First-principles data

Calculations on MgK2SiO4 (Pca21, No. 29) with DFT-r2SCAN yield a nearest neighbours (Si–O) of 1.63 Å, a nearest neighbours (Mg–O) of 1.93 Å and a nearest neighbours (K–O) of 2.64 Å.
With DFT-r2SCAN, we obtain for Ti2Mo4Ga3C3 (C2/c) a states at the Fermi level of 0.44 per eV per atom.